## Sn4AgPd (P4/mmm, No. 123)
HSE06 results
unit-cell volume (6 atoms): 144.4 Å³

## LiYZrO4 (Pmc21)
r²SCAN results
cell volume (Z = 2): 160.7 Å³
volume per atom: 11.48 Å³

## K8Ba8BiNb7S32 (Pm)
HSEsol results
unit cell volume (Z = 1): 1588 Å³

## Rh2ZnGa (P4/mmm)
LDA results
cell volume V (4 atoms): 51.70 Å³
volume per atom: 12.92 Å³

## ScAg2SbO5 (I4/mmm, No. 139)
r2SCAN+rVV10 results
cell volume V: 556.9 Å³
number of atoms in the cell: 36
volume per atom: 15.47 Å³

## InMgSr (Pnma, No. 62)
r²SCAN results
unit-cell volume: 366.5 Å³
number of atoms in the cell: 12

## RbAs (P2_1/c, No. 14)
r²SCAN results
volume of the conventional unit cell: 551.8 Å³
number of atoms in the cell: 16

## La2Zr2O7 (Fd-3m)
PET-MAD-S 1.6 (machine-learned potential) results
unit cell volume: 1259 Å³
number of atoms in the cell: 88
volume per atom: 14.30 Å³

## Ti2S3Te (P3m1, No. 156)
PBE+D3(BJ) results
unit cell volume: 119.9 Å³
number of formula units Z: 1

## Heusler SnVNi2
optB88-vdW results
cell volume V (Z = 4): 221.0 Å³

## AgBr (F-43m)
LDA results
cell volume: 224.0 Å³
number of formula units Z: 4

## Fe2Ba2As4O11 (I4/mcm, No. 140)
r2SCAN+U results
unit-cell volume: 1227 Å³
number of atoms in the cell: 76